First-principles data

* CuAuSn [F-43m]: PET-MAD-S 1.6 (machine-learned potential) conventional cell volume 228.9 Å³, number of atoms in the cell 12